DFT results

Sr₂MnO₃ in C2/c, monoclinic, +1% (001) biaxial strain by r2SCAN (remark: not the ground state) -> volume 16 Å³ per atom